Calculated properties

| crystal | symmetry | system | functional | lowest optical phonon at the zone centre (negative if imaginary) [cm⁻¹] |
|---|---|---|---|---|
| cubic CuRhScZr | F-43m, cubic | under 3 GPa pressure | PET-OMAD-S (machine-learned potential) | 83.55 |